DFT results

Sc2AuN in R-3m by r2SCAN → theoretical density 7.91 g cm⁻³, formation energy with respect to competing phases 187 meV/atom, cohesive energy of the solid 5.38 eV atom⁻¹, DOS at the Fermi level 0.56 per eV per atom
Mn2CoSi3 in P3 by r2SCAN → theoretical density 6.15 g cm⁻³, formation energy with respect to competing phases 29 meV/atom, cohesive energy of the solid 4.56 eV atom⁻¹, DOS at the Fermi level 0.26 per eV per atom
HgAlInSe4 in I-4 by PBEsol → theoretical density 5.755 g cm⁻³, average nearest-neighbor distance 2.474 angstrom, a-axis lattice constant 5.899 angstrom, lattice parameter c 10.91 angstrom, In–neighbour distance averaged over the 4 closest atoms 2.603 angstrom, Al–neighbour distance averaged over the 4 closest atoms 2.411 angstrom
KNaNpO3 in Pmma by r2SCAN → theoretical density 5.07 g cm⁻³, formation energy with respect to competing phases 233 meV/atom, cohesive energy of the solid 4.87 eV atom⁻¹, DOS at the Fermi level 0.25 per eV per atom
beta-dialuminium titanium pentaoxide by r2SCAN → theoretical density 3.73 g cm⁻³, formation energy with respect to competing phases 23 meV/atom, cohesive energy of the solid 6.55 eV atom⁻¹ [observed: density = 3.68 g/cm³]
ordered Sn0.25Si0.75 in P-4m2 by r2SCAN → theoretical density 3.60 g cm⁻³, formation energy with respect to competing phases 126 meV/atom, cohesive energy of the solid 4.19 eV atom⁻¹
BaTeF in P2_1/c by r2SCAN → theoretical density 5.18 g cm⁻³, cohesive energy of the solid 4.42 eV atom⁻¹
UFeAs2 in P4/nmm by r2SCAN → theoretical density 9.78 g cm⁻³, formation energy with respect to competing phases -25 meV/atom, cohesive energy of the solid 4.66 eV atom⁻¹, DOS at the Fermi level 0.23 per eV per atom
Y6SbO12 in R-3 by r2SCAN → theoretical density 5.46 g cm⁻³, formation energy with respect to competing phases 27 meV/atom, cohesive energy of the solid 6.61 eV atom⁻¹, DOS at the Fermi level 0.43 per eV per atom
MgGe2Bi2 in P3 by r2SCAN+rVV10 → theoretical density 6.96 g cm⁻³, formation energy with respect to competing phases 78 meV/atom, cohesive energy of the solid 3.03 eV atom⁻¹, DOS at the Fermi level 0.18 per eV per atom
lithium gallium disulfide in P-4m2 by r2SCAN → theoretical density 2.970 g cm⁻³, average nearest-neighbor distance 2.319 angstrom, a-axis lattice constant 3.704 angstrom, lattice parameter c 5.736 angstrom, mean Ga-site bond distance (CN = 4) 2.294 angstrom [observed: LiGaS2 (Pna21): density = 2.94 g/cm³ (calculated X-ray density)]
(ZnO)0.52(GeO2)0.28(WO3)0.2 glass by r2SCAN+rVV10 (remark: a learned potential made the glass) → mass per unit volume 5.58 g cm⁻³